DFT results

Sc4TiNi2Si (I4/mcm, #140); PBE; unit-cell volume (Z = 4) 585.9 Å³
CaSb2H2F14 (P21/c); r2SCAN; unit-cell volume 1074 Å³; number of formula units Z 4